Calculated properties

* ordered Mg<sub>0.5</sub>Zn<sub>0.5</sub>Se (space group P3m1, #156): DFT-PBE unit-cell volume 101.0 Å³, number of atoms in the cell 4
* K2AuAsI6 (space group R3): r²SCAN+rVV10 unit-cell volume (hexagonal axes) 1156 Å³, number of formula units Z 3
* intermetallic RbK7ZnSn (space group P3m1): DFT (r2SCAN) unit-cell volume (Z = 1) 640.2 Å³
* rock-salt PbSe (space group Fm-3m): hybrid DFT (HSE06) unit-cell volume (8 atoms) 235.1 Å³